First-principles data

At the MACE-MPA-0 (machine-learned potential) level, Ti5NbAl2C4 [P-3m1, trigonal] shows a compression modulus of 142 GPa.